r2SCAN predicts that monoclinic CuMgS2O8 (No. 14) (at 300 K) has a lattice thermal conductivity within one 100 nm grain (a) of 2.9 W/(m K), a lattice thermal conductivity within one 100 nm grain (b) of 3.5 W/(m K) and a lattice thermal conductivity within one 100 nm grain (c) of 3.6 W/(m K).

r2SCAN gives MgS (R3m) (at 600 K) a lattice thermal conductivity within one 100 nm grain (a) of 10 W/(m K), a lattice thermal conductivity within one 100 nm grain (b) of 10 W/(m K) and a lattice thermal conductivity within one 100 nm grain (c) of 9.1 W/(m K).

r2SCAN gives kyawthuite (BiSbO4) (No. 15) (at 600 K) a lattice thermal conductivity within one 100 nm grain (a) of 3.1 W/(m K), a lattice thermal conductivity within one 100 nm grain (b) of 2.5 W/(m K) and a lattice thermal conductivity within one 100 nm grain (c) of 3.5 W/(m K).

r2SCAN predicts that YPdAs (Pnma) (at 600 K) (remark: metallic, and in good metals electrons carry most of the heat; the lattice part leaves out scattering by electrons, so may be too high) has a lattice thermal conductivity within one 100 nm grain (a) of 0.78 W/(m K), a lattice thermal conductivity within one 100 nm grain (b) of 1.1 W/(m K) and a lattice thermal conductivity within one 100 nm grain (c) of 0.79 W/(m K).

r²SCAN+U predicts that α-FeSO4 (at 600 K) has a lattice thermal conductivity within one 100 nm grain (a) of 3.0 W/(m K), a lattice thermal conductivity within one 100 nm grain (b) of 2.1 W/(m K) and a lattice thermal conductivity within one 100 nm grain (c) of 2.3 W/(m K).

r2SCAN gives rhombohedral BeLi2F4 (No. 148) (at 600 K) a lattice thermal conductivity within one 100 nm grain (a) of 1.8 W/(m K), a lattice thermal conductivity within one 100 nm grain (b) of 1.8 W/(m K) and a lattice thermal conductivity within one 100 nm grain (c) of 2.2 W/(m K).

r2SCAN gives triclinic La2SiO7C (No. 2) (at 300 K) a lattice thermal conductivity within one 100 nm grain (a) of 2.1 W/(m K), a lattice thermal conductivity within one 100 nm grain (b) of 1.9 W/(m K) and a lattice thermal conductivity within one 100 nm grain (c) of 1.7 W/(m K).

r²SCAN+U gives tetragonal CoBiSbO6 (No. 102) (at 600 K) a lattice thermal conductivity within one 100 nm grain (a) of 4.6 W/(m K), a lattice thermal conductivity within one 100 nm grain (b) of 4.6 W/(m K) and a lattice thermal conductivity within one 100 nm grain (c) of 4.2 W/(m K).

r²SCAN+rVV10 predicts that ThSe3 (P21/m) (at 600 K) has a lattice thermal conductivity within one 100 nm grain (a) of 1.2 W/(m K), a lattice thermal conductivity within one 100 nm grain (b) of 1.6 W/(m K) and a lattice thermal conductivity within one 100 nm grain (c) of 0.27 W/(m K).

r2SCAN predicts that triclinic BiY3O7 (No. 2) (at 300 K) has a lattice thermal conductivity within one 100 nm grain (a) of 2.2 W/(m K), a lattice thermal conductivity within one 100 nm grain (b) of 2.2 W/(m K) and a lattice thermal conductivity within one 100 nm grain (c) of 2.5 W/(m K).

r2SCAN gives triclinic Ni7CoSi8 (No. 2) (at 600 K) (remark: metallic, and in good metals electrons carry most of the heat; the lattice part leaves out scattering by electrons, so may be too high) a lattice thermal conductivity within one 100 nm grain (a) of 4.1 W/(m K), a lattice thermal conductivity within one 100 nm grain (b) of 4.1 W/(m K) and a lattice thermal conductivity within one 100 nm grain (c) of 3.9 W/(m K).

r2SCAN predicts that monoclinic RbAuI4O12 (No. 5) (at 300 K) has a lattice thermal conductivity within one 100 nm grain (a) of 0.99 W/(m K), a lattice thermal conductivity within one 100 nm grain (b) of 0.48 W/(m K) and a lattice thermal conductivity within one 100 nm grain (c) of 1.0 W/(m K).

r2SCAN predicts that trigonal Pt2TlSe3 (No. 164) (at 300 K) has a lattice thermal conductivity within one 100 nm grain (a) of 2.5 W/(m K), a lattice thermal conductivity within one 100 nm grain (b) of 2.5 W/(m K) and a lattice thermal conductivity within one 100 nm grain (c) of 0.25 W/(m K).

r2SCAN gives monoclinic ZnCaP (No. 12) (at 300 K) a lattice thermal conductivity within one 100 nm grain (a) of 4.3 W/(m K), a lattice thermal conductivity within one 100 nm grain (b) of 3.4 W/(m K) and a lattice thermal conductivity within one 100 nm grain (c) of 2.7 W/(m K).

r2SCAN gives orthorhombic ThMnSe3 (No. 63) (at 300 K) a lattice thermal conductivity within one 100 nm grain (a) of 0.91 W/(m K), a lattice thermal conductivity within one 100 nm grain (b) of 0.62 W/(m K) and a lattice thermal conductivity within one 100 nm grain (c) of 1.3 W/(m K).

r²SCAN+U predicts that orthorhombic WCoO3F2 (No. 63) (at 300 K) has a lattice thermal conductivity within one 100 nm grain (a) of 2.7 W/(m K), a lattice thermal conductivity within one 100 nm grain (b) of 1.9 W/(m K) and a lattice thermal conductivity within one 100 nm grain (c) of 1.7 W/(m K).